Q: What does MACE-MPA-0 (machine-learned potential) give for YGdO4 (Cm)?
A: The cell volume V is 162.3 Å³ and the number of atoms in the cell is 12.

Q: What does r²SCAN give for AlAu2U (Pnma)?
A: The cell volume (16 atoms) is 330.6 Å³ and the volume per atom is 20.66 Å³.

Task: estimate the r²SCAN result for HfSc2N3 (Immm).
Answer: cell volume V 136.9 Å³ and number of atoms in the cell 12

Q: What does r²SCAN give for InGa3P2As2 (P-4m2)?
A: The volume of the unit cell is 182.0 Å³ and the number of formula units Z is 1.

Task: estimate the LDA result for Ga2SSe2 (Imm2).
Answer: cell volume 226.9 Å³, number of formula units Z 2 and volume per atom 22.69 Å³

Q: What does SevenNet-l3i5 (machine-learned potential) give for AlGaCdSc (Pmmm)?
A: The volume of the conventional unit cell (4 atoms) is 75.21 Å³.

Task: estimate the r2SCANh result for Zn2Cd2Te3Se (C2).
Answer: unit-cell volume 479.7 Å³ and number of formula units Z 2

Task: estimate the MACE-MPA-0 (machine-learned potential) result for InAu3Cu3Ag (P-6m2).
Answer: unit cell volume (8 atoms) 131.9 Å³ and volume per atom 16.49 Å³

Task: estimate the OFR2 result for SnAg2BaS4 (I222).
Answer: cell volume V (16 atoms) 391.4 Å³

Q: What does r²SCAN give for PtNbTa (Fmmm)?
A: The cell volume V (24 atoms) is 423.5 Å³.

Q: What does r2SCAN+rVV10 give for PrNaTe2 (R-3m)?
A: The conventional cell volume (hexagonal axes, 12 atoms) is 399.8 Å³.

Task: estimate the PBE result for V3Ta2Si (P6_3/mmc).
Answer: volume of the conventional unit cell (Z = 2) 177.1 Å³

Q: What does HSE06 give for CsNbMoO6 (Imma)?
A: The unit cell volume is 554.4 Å³ and the number of atoms in the cell is 36.

Task: estimate the PBEsol result for fluorite-type SnO2.
Answer: volume of the conventional unit cell (Z = 4) 130.6 Å³ and volume per atom 10.89 Å³

Q: What does HSE06 give for Cu2PdY3 (P4/mmm)?
A: The unit-cell volume (Z = 1) is 128.6 Å³.

Q: What does MACE-MPA-0 (machine-learned potential) give for Pb2CuZr (P4/nmm)?
A: The unit cell volume (Z = 2) is 175.2 Å³.

Task: estimate the r2SCAN+U result for double perovskite Ba2MnWO6 (Fm-3m).
Answer: volume of the unit cell (Z = 4) 556.0 Å³ and volume per atom 13.90 Å³

Q: What does PET-OMAD-S (machine-learned potential) give for MgCaSi (F-43m)?
A: The unit cell volume is 298.8 Å³ and the number of formula units Z is 4.

Task: estimate the PET-OMat-S (machine-learned potential) result for Al2FeRu (Fm-3m).
Answer: cell volume V (16 atoms) 205.7 Å³

Q: What does rSCAN give for body-centered cubic Li?
A: The unit cell volume (2 atoms) is 42.25 Å³.

Task: estimate the PET-OMat-S (machine-learned potential) result for Sc2Co (I4/mcm).
Answer: volume of the unit cell (12 atoms) 224.7 Å³ and volume per atom 18.72 Å³

Task: estimate the r²SCAN result for InGaP2 (P3m1).
Answer: unit-cell volume 91.87 Å³, number of formula units Z 1 and volume per atom 22.97 Å³

Task: estimate the SevenNet-0 (machine-learned potential) result for Cd7Ru3 (Im-3m).
Answer: cell volume (40 atoms) 865.5 Å³

Q: What does rev-vdW-DF2 give for PbSi7C4 (P3m1)?
A: The volume of the conventional unit cell (Z = 1) is 171.3 Å³ and the volume per atom is 14.27 Å³.